| compound | space group | theory | result |
|---|---|---|---|
| AgSc8 | I4/mmm | r²SCAN | conventional cell volume 427.7 Å³; number of atoms in the cell 18 |
| Al4W | I4/m | OFR2 | conventional cell volume 149.9 Å³; number of atoms in the cell 10; volume per atom 14.99 Å³ |
| BBr2H4Y | C2/c | r2SCAN+rVV10 | conventional cell volume 530.9 Å³; number of formula units Z 4 |
| GePb3C3Sn | R3m | r2SCAN+SOC | conventional cell volume (hexagonal axes) 512.5 Å³; number of formula units Z 3 |